Computed values

- Ti5Ru6Al (space group Immm): MACE-MPA-0 (machine-learned potential) conventional cell volume (Z = 2) 345.5 Å³
- GdPd7B2 (space group C222): r2SCAN cell volume 296.6 Å³, number of atoms in the cell 20
- Nb4CdGaC2 (space group P-6m2): PBEsol volume of the unit cell (Z = 1) 118.2 Å³
- Rb3Ac2InO6 (space group C2/m): r2SCAN unit cell volume 463.9 Å³, number of atoms in the cell 24, volume per atom 19.33 Å³
- AlGaTe2 (space group P4/nmm): HSE06 cell volume 198.5 Å³, number of formula units Z 2, volume per atom 24.81 Å³
- PtAu (space group P-6m2): PBEsol volume of the conventional unit cell 32.00 Å³, number of formula units Z 1
- CdPbSeTe (space group P3m1): MACE-MPA-0 (machine-learned potential) volume of the unit cell 151.9 Å³, number of atoms in the cell 4
- Li2CdI4 (space group Cmmm): MACE-MPA-0 (machine-learned potential) unit cell volume 458.7 Å³, number of atoms in the cell 14, volume per atom 32.76 Å³
- CdIn2GeN4 (space group I-42m): r2SCAN cell volume V 229.3 Å³, number of atoms in the cell 16, volume per atom 14.33 Å³
- Y2AlSi2 (space group Immm): PBEsol unit-cell volume (Z = 2) 198.4 Å³, volume per atom 19.84 Å³
- Sc2OCl (space group R-3m): r2SCAN+rVV10 volume of the conventional unit cell (hexagonal axes, 12 atoms) 176.8 Å³, volume per atom 14.73 Å³
- ScNbGa (space group P4/nmm): MACE-MPA-0 (machine-learned potential) unit cell volume (Z = 2) 118.4 Å³, volume per atom 19.73 Å³
- BiGaO3 (space group Cmcm): r2SCAN cell volume V 238.6 Å³, number of atoms in the cell 20, volume per atom 11.93 Å³
- Rb2Pd2Hg (space group R-3m): r2SCAN+rVV10 unit-cell volume (hexagonal axes, 15 atoms) 581.2 Å³
- MgBr2 (space group P-3m1): rev-vdW-DF2 cell volume V 79.79 Å³, number of formula units Z 1
- TiPt3 (space group P63/mmc): r2SCAN cell volume (8 atoms) 120.6 Å³, volume per atom 15.07 Å³